Simulation summary

SevenNet-0 (machine-learned potential) predicts that orthorhombic NbRu₃ [Pmm2] has an energy per atom referenced to the P63/mmc structure of 80.76 meV/atom.